DFT results

When the 57Fe Mössbauer spectrum of CeFe2TiO6 (space group P21/c) is calculated with DFT-r2SCAN, the isomer shift against α-iron (Fe) is 0.91 mm/s, the quadrupole splitting (Fe) is 1.76 mm/s, the field gradient Vzz (Fe) is 10.4 ×10²¹ V/m², the field gradient's asymmetry (Fe) is 0.28 and the spin moment in atomic sphere (Fe) is 3.37 μB.
We ran DFT-r2SCAN on the 57Fe Mössbauer spectrum of FeIr4Al5 (space group P4/mmm) and found that its isomer shift against α-iron (Fe) is 0.28 mm/s, its quadrupole splitting (Fe) is 0.36 mm/s, its field gradient Vzz (Fe) is 2.15 ×10²¹ V/m² and its field gradient's asymmetry (Fe) is 0.00.